Simulation summary

[r²SCAN+U] Fe2NiO4 [Ima2]: conventional cell volume = 589.1 Å³, number of formula units Z = 8, volume per atom = 10.52 Å³
[r²SCAN+rVV10] Cu5YS4 [P-31m]: conventional cell volume (60 atoms) = 995.4 Å³
[DFT-LDA] WNbS2Se2 [P3m1]: conventional cell volume = 112.4 Å³, number of formula units Z = 1
[SevenNet-l3i5 (machine-learned potential)] HfTi2CN2 [P3m1]: conventional cell volume = 127.0 Å³, number of atoms in the cell = 12